Simulation summary

When cubic Pd6Cu2B in Fm-3m, No. 225 ((001)-plane biaxial strain: +2%) is calculated with DFT-r2SCAN, the mass density is 10.24 g cm⁻³, the mean NN distance is 2.202 Å, the d_min(Cu–first shell) is 2.791 Å, the distance from Cu to its farthest first-shell neighbor is 2.861 Å and the (001) out-of-plane strain is -2.969 %. We ran DFT-r2SCAN on amorphous Zr45Cu36P19 (remark: a learned potential made the glass) and found that its ρ is 6.816 g cm⁻³ and its ΔE_form is -0.545 eV atom⁻¹.